Computed values

DFT (PBE) predicts that Pd2Ni2SeSTe2 [P3m1] has a volume of the unit cell (8 atoms) of 146.2 Å³.

DFT (PBE) gives AlCu [P63/mmc, No. 194] a volume of the unit cell of 62.44 Å³, a number of atoms in the cell of 4 and a volume per atom of 15.61 Å³.

MEAM (force field) predicts that B1 AlN has a volume of the unit cell (8 atoms) of 68.48 Å³.

DFT (PBEsol) gives Ni2In5 [C2/m, No. 12] a volume of the unit cell (Z = 2) of 280.0 Å³ and a volume per atom of 20.00 Å³.

r2SCAN+rVV10 gives Tl2CuAu3Se3 [P2/c, No. 13] a volume of the unit cell (18 atoms) of 432.2 Å³.

DFT (PBEsol) predicts that CoAu5 [Cmmm] (remark: not the ground state) has a volume of the unit cell of 192.8 Å³, a number of atoms in the cell of 12 and a volume per atom of 16.07 Å³.

DFT (PBEsol) predicts that Pd2NiSi4 [C2/m] (remark: doubtful: it relaxed to a cell whose proportions differ from the given one's by over 8%) has a volume of the unit cell of 204.5 Å³ and a number of atoms in the cell of 14.

DFT (r2SCAN) predicts that Co7Ir3 [Amm2, No. 38] has a volume of the unit cell of 241.8 Å³ and a number of formula units Z of 2.

DFT (r2SCAN) predicts that W2ReGa [P4/nmm, No. 129] has a volume of the unit cell (Z = 2) of 121.0 Å³.

r2SCAN+rVV10 predicts that La3BiN [P-1, No. 2] has a volume of the unit cell of 273.6 Å³ and a number of formula units Z of 2.

DFT (r2SCAN) gives Zr4RhCu [P4/mmm] a volume of the unit cell (Z = 1) of 116.3 Å³.

DFT (LDA) gives ordered Zr0.25Ti0.75Si2 [C222, No. 21] a volume of the unit cell (24 atoms) of 339.9 Å³ and a volume per atom of 14.16 Å³.

PBE0 gives FeSO4 [Pnma] a volume of the unit cell (24 atoms) of 289.0 Å³.

r2SCAN+D4 gives NbTeSe [Pmmn, No. 59] a volume of the unit cell (Z = 4) of 294.4 Å³ and a volume per atom of 24.53 Å³.

hybrid DFT (HSE06) gives SrHg2Al2 [I4/mmm, No. 139] a volume of the unit cell (Z = 2) of 235.4 Å³.

SevenNet-0 (machine-learned potential) predicts that HfMo3N4 [P-3m1, No. 164] has a volume of the unit cell (Z = 1) of 84.60 Å³.

r2SCAN+rVV10 predicts that ScIrCo4 [F-43m, No. 216] has a volume of the unit cell (24 atoms) of 302.4 Å³.

DFT (LDA) predicts that zinc-blende BN has a volume of the unit cell (8 atoms) of 46.06 Å³ and a volume per atom of 5.758 Å³.

SCAN+rVV10 predicts that VCrW [I4mm, No. 107] has a volume of the unit cell (6 atoms) of 79.37 Å³.

DFT (r2SCAN) gives anti-K2NiF4-type Sr4Sb2O a volume of the unit cell of 429.1 Å³ and a number of atoms in the cell of 14.

PET-OMat-S (machine-learned potential) gives Ca2Sb [I4/mmm] a volume of the unit cell of 384.2 Å³, a number of formula units Z of 4 and a volume per atom of 32.02 Å³.

PET-OMAD-S (machine-learned potential) gives CuPt-ordered In2SbAs [R3m] a volume of the unit cell (hexagonal axes, 12 atoms) of 376.7 Å³.

EAM (force field) predicts that TiAg [Pm-3m, No. 221] has a volume of the unit cell (2 atoms) of 35.75 Å³ and a volume per atom of 17.87 Å³.

DFT (r2SCAN) predicts that ScAlO3 [R32, No. 155] has a volume of the unit cell (hexagonal axes, Z = 6) of 301.9 Å³.